First-principles data

- ordered CuGaTe₁.₅S₀.₅ (space group C2): r²SCAN+rVV10 unit cell volume 392.6 Å³, number of atoms in the cell 16, volume per atom 24.54 Å³
- PtCuSb2 (space group P-3m1): PET-OMAD-S (machine-learned potential) unit cell volume (Z = 1) 79.60 Å³